First-principles data

With r2SCAN, we obtain for V3PdN in Pm-3m (remark: metallic, and in good metals electrons carry most of the heat) an electronic thermal conductivity by Wiedemann Franz at 300 K (PBEsol) of 24 W/(m K), a bulk over shear modulus of 1.63, a longitudinal sound speed of 7.15 km/s, a transverse sound speed of 4.15 km/s, a mean sound speed of 4.61 km/s, a Debye temperature of 594 K and a minimum lattice thermal conductivity of 1.6 W/(m K).

With HSE06, we obtain for CuAlSnSe₄ (copper aluminum tin selenide) in I4̄ (-1% biaxial strain in the (001) plane) a lowest optical phonon at the zone centre (negative if imaginary) of 65.33 cm⁻¹.

Calculations on C₁₆H₁₃ClFN₃O₂S in P1̄ with r2SCAN+rVV10 yield an electron mass (at 10° from b) of 2.4 m_e and an electron mass (at 10° from the normal to the bc plane) of 9.4 m_e.

Calculations on bismuth nickel manganese oxide in R3 with r2SCAN+U yield an energy above hull of 17 meV/atom, a density of 8.80 g/cm³ and a formation energy with spin-orbit coupling of -1.400 eV/atom.

With r2SCAN+rVV10 shifted to the HSE06 gap, we obtain for Ca₂SnSe₄ (calcium tin selenide) in Pnma a theoretical onset above band gap of 0.05 eV, an onset of direct absorption at 10 per μm of 3.22 eV, a direct absorption at 589 nm of 0.00 per μm and an efficiency of an ideal solar cell 0.5 μm thick by direct absorption of 8.5 %.

Calculations on a (110)-oriented surface of Ta₂Ge (tantalum germanide) in I4/mcm (terminated by half a plane of Ge, with Ta beneath) with r2SCAN yield a work function of 5.1 eV.

With r2SCAN+rVV10, we obtain for AgInSeS in I212121 an energy above hull of 5 meV/atom, a cohesive energy of 3.42 eV/atom and a density of 5.37 g/cm³.

Calculations on BaPaUO₆ (barium protactinium uranium oxide) in P3̄1c with r2SCAN yield a sizes of spin moments (with spin-orbit coupling, U) of 0.82 μB and a net spin moment (with spin-orbit coupling) of 0.93 μB per formula unit.

Calculations on RbSb₂ (rubidium antimonide) in C2/m with r2SCAN with spin–orbit coupling (remark: The undoped crystal's own electrons and holes change the coefficient by 10 μV/K or more up to 10¹⁸ per cm³ at 600 K and up to 10¹⁹ at 900 K, and the second set's often at heavier doping and lower temperature too. Those values, of which some even have their sign reversed, hang on the gap, and on giving electrons and holes the same relaxation time. r2SCAN usually makes a gap too narrow. HSE06 gives these bands a gap of 0.83 eV) yield a undoped conductivity over relaxation time (300 K) of 1.2e-05 ×10¹⁸ per Ω m s, a undoped conductivity over relaxation time (600 K) of 0.014 ×10¹⁸ per Ω m s and a undoped conductivity over relaxation time (900 K) of 0.20 ×10¹⁸ per Ω m s.

Calculations on ScNiCoIn in F-43m with HSE06 yield a density of states within about 0.2 eV of the Fermi level of 0.336 states/eV per atom, a spin polarisation near the Fermi level of 17.12 %, a shear modulus (Hill average) of 69.73 GPa, a Young's modulus (Hill average) of 173.0 GPa, an elastic constant C11 of 180.0 GPa and an elastic constant C12 of 76.70 GPa.

With mBEEF, we obtain for ZrRu6Si5 in Cmmm a density of states within about 0.4 eV of the Fermi level of 0.207 states/eV per atom.

Calculations on LaCuTa₂O₇Br in P4/mmm with r2SCAN+U yield an energy above hull of 45 meV/atom, a density of 7.06 g/cm³ and a formation energy with spin-orbit coupling of -2.834 eV/atom.

With r2SCAN+rVV10, we obtain for C2/m Pt3Si(110) on P63/mmc Ru(10-11), fit 2 a work of separation of 4.82 J/m², a shortest distance across of 2.51 Å and a contact potential of 0.439 eV.

With r2SCAN with HSE06 band edges, we obtain for Al on Hf's site in cubic Hf3N4 in I-43d (remark: further charges may be stable) a transition level above valence band (+1/-1) of 0.01 eV and a transition level below conduction band (+1/-1) of 1.94 eV.

Calculations on Ba₂InRuO₆ (barium indium ruthenium oxide) in Fm3̄m with r2SCAN yield a quadrupole coupling size (In) of 0.285 MHz, a highest NQR line (In) of 0.048 MHz, a field gradient Vzz (Ru) of -0.011 ×10²¹ V/m², a field gradient's asymmetry (Ru) of 0.00, a quadrupole coupling size (Ru) of 0.125 MHz and a highest NQR line (Ru) of 0.038 MHz.

With r2SCAN, we obtain for LaCuTe in P4/nmm a lowest optical phonon at the zone centre (negative if imaginary) of -59.23 cm⁻¹.